According to HISS+SOC, pyrite-type PtP₂ has a volume of the conventional unit cell (Z = 4) of 182.4 Å³.
At the vdW-DF3-opt2 level, tetragonal ScAu₂ [I4/mmm, no. 139] shows a volume of the conventional unit cell of 109.2 Å³ and a number of formula units Z of 2.
At the EAM (force field) level, tetragonal MoCu [P4/nmm, no. 129] (remark: doubtful: it relaxed to a cell whose proportions differ from the given one's by over 8%) shows a unit cell volume (4 atoms) of 58.13 Å³ and a volume per atom of 14.53 Å³.
At the PBE+D3(BJ) level, orthorhombic CuSn₃O₄ [Pmm2, no. 25] shows a unit cell volume of 137.3 Å³ and a number of formula units Z of 1.
According to r²SCAN, tetragonal RaAl₂Ge₂ [P4/nmm, no. 129] has a unit-cell volume of 239.9 Å³ and a number of formula units Z of 2.
At the PBE+D3(BJ) level, α-SnO [P4/nmm] shows a conventional cell volume (Z = 2) of 70.09 Å³.
At the r²SCANh level, triclinic Ba₂₃HgMo₈O₄₈ [P1̄, no. 2] shows a cell volume V (Z = 1) of 1319 Å³ and a volume per atom of 16.49 Å³.
According to r²SCAN-L, hexagonal Sr₂Ge₃Al [P6̄m2, no. 187] has a conventional cell volume (Z = 1) of 152.3 Å³.
According to r²SCAN, CaPdGa2Ge [I4mm] has a unit-cell volume (Z = 2) of 191.0 Å³.
At the BEEF-vdW level, Mo2Ru4AgAl [R-3m] shows a volume of the unit cell (hexagonal axes) of 356.7 Å³ and a number of formula units Z of 3.
At the r²SCAN+U level, trigonal Rb₃Pb₂MnF₉ [P3̄m1, no. 164] shows a unit-cell volume of 291.8 Å³ and a number of atoms in the cell of 15.
According to HSE06, hexagonal MgPo [P6₃mc, no. 186] has a cell volume V of 147.6 Å³ and a number of atoms in the cell of 4.
At the PBE level, monoclinic La₂InCrO₆ [P2₁/c, no. 14] shows a volume of the unit cell of 264.8 Å³ and a number of atoms in the cell of 20.
At the r²SCAN level, NaSrOsTcO6 [P21] shows a unit cell volume of 235.0 Å³ and a number of formula units Z of 2.
According to r²SCAN, TiPdAuIn [F-43m] has a volume of the unit cell (16 atoms) of 274.9 Å³.
At the r²SCAN level, trigonal CsScCdBr₆ [P312, no. 149] shows a volume of the unit cell of 352.8 Å³ and a number of atoms in the cell of 9.